First-principles data

Calculations on AgWO3 [Pm-3m] with PBE+U yield a volume of the unit cell (5 atoms) of 60.79 Å³.
Calculations on Fr₄CuBr₃ [No. 65] with DFT (r2SCAN) yield a volume of the unit cell (Z = 2) of 832.2 Å³.
With AM05, we obtain for Rb₂SiH₆ [No. 225] a volume of the unit cell of 537.1 Å³ and a number of formula units Z of 4.
Calculations on Ta₄Ni [No. 69] with SOGGA yield a volume of the unit cell of 323.1 Å³ and a number of atoms in the cell of 20.